DFT results

compound, symmetry, system, method, remark, result
RhTaGe, Pnma, -, HSE06 + spin-orbit coupling, -, undoped conductivity σ along lattice vector a divided by scattering time τ at 300 K 40 ×10¹⁸ per Ω m s; undoped conductivity σ along lattice vector a divided by scattering time τ at 600 K 43 ×10¹⁸ per Ω m s; undoped conductivity σ along lattice vector a divided by scattering time τ at 900 K 46 ×10¹⁸ per Ω m s; intrinsic b-axis conductivity per unit relaxation time (σ_b/τ) at T = 300 K 59 ×10¹⁸ per Ω m s; intrinsic b-axis conductivity per unit relaxation time (σ_b/τ) at T = 600 K 67 ×10¹⁸ per Ω m s; intrinsic b-axis conductivity per unit relaxation time (σ_b/τ) at T = 900 K 75 ×10¹⁸ per Ω m s
CdMgK2As2, P-4m2, -, r²SCAN, -, formation energy -0.71 eV atom⁻¹
Y2Ir3Si, R-3m, -, r²SCAN, -, distance between the nearest iridium and silicon atoms 2.53 Å; distance between the nearest yttrium and iridium atoms 2.91 Å
Pt6Mg8Sc, R-3, -, r²SCAN, "metallic, and in good metals electrons carry most of the heat", ratio of bulk to shear moduli (K/G) 2.36; longitudinal wave speed c_L 4.24 km s⁻¹; shear wave velocity 2.21 km s⁻¹; average sound velocity 2.47 km s⁻¹; Debye temperature θ_D 277 K; glass limit of κ_lat 0.69 W/m-K
Sc2CF2, P-3m1, -, r2SCAN+rVV10, -, VB1–VB2 splitting 0.00 eV
InZn3AgS5, P1, temperature: 300, HSE06, -, "lattice thermal conductivity along the c axis at 300 K (BTE, HSE06) 4.42 W/m-K"
Au2La5O2, Fmmm, -, r2SCAN+rVV10, -, calculated band gap 0.00 eV
Ga7InO12, P-1, "(01-1) slab, outermost layer 4 Ga, subsurface O, from the bulk band edges", r²SCAN, -, surface ionisation energy 8.23 eV